Simulation summary

We ran DFT-PBEsol on Cu/Co1/Ni3/Co1/Rh1/Cu1/Zn1 (ε = +2%) and found that its E_strain (magnet + cap) is 1.20 J m⁻².
When Cu/Co1/Ni3/Co1/Rh1/Ag1/Zn1 (ε = +2%) is calculated with DFT-PBEsol, the E_strain (magnet + cap) is 2.24 J m⁻².